Computed values

* monoclinic Hf2Zr2Se7Te (space group Cm, no. 8): r2SCAN+D3(BJ) shortest Zr–neighbor distance in the first coordination shell 2.669 Å, first-shell Zr bond distance (max.) 2.894 Å